HSE06 with charged-cell correction run on 4H-SiC, doped with 10^19.3 cm⁻³ Mg, grown at 1950 °C with anion share 1 and 10^−1 bar of hydrogen (remark: hydrogen from H2 or its compound with the anion, whichever gives it the lower chemical potential) finished: acceptor ionisation energy = 0.396 eV